We ran DFT (LDA) on ruarsite (RuAsS) (P21/c) and found that its conventional cell volume (12 atoms) is 187.3 Å³. We ran DFT-r2SCAN on Ga3Al5P8 (R3m, no. 160) and found that its volume of the unit cell (hexagonal axes, 48 atoms) is 981.7 Å³.